Simulation summary

ZrGeSb (P4/nmm, No. 129) by r²SCAN => distance to the convex hull 0.0 meV/atom, cohesive energy per atom 4.69 eV per atom, density of states at the Fermi energy 0.32 per eV per atom, Sommerfeld parameter γ from the bare DOS at EF 2.25 mJ/(mol K²), density 7.46 g cm⁻³, ΔHf (incl. SOC) -0.649 eV per atom
Zn2MgAgSe4 (I-42m, No. 121) by r²SCAN+rVV10 => heat capacity at 50 K and constant volume 75.2 J/(mol K), heat capacity at 100 K and constant volume 135.2 J/(mol K), heat capacity at 200 K and constant volume 178.4 J/(mol K), heat capacity at 298 K and constant volume 189.6 J/(mol K), heat capacity at 600 K and constant volume 196.8 J/(mol K), heat capacity at 1000 K and constant volume 198.4 J/(mol K)